DFT results

Calculations on Ti5Pt3 in P-4m2 with r2SCAN (remark: metallic, and in good metals electrons carry most of the heat) yield a K/G of 2.31, a speed of sound (longitudinal) of 5.21 km/s, a transverse speed of sound of 2.73 km/s, a Debye sound velocity v_D of 3.06 km/s, a θ_D of 364 K and a κ_L,min of 0.95 W/mK.